1. Al2CuAgTe4 [I-4, tetragonal], Bi replacing Te, 1 out of 16: r²SCAN substitutional energy 1.79 eV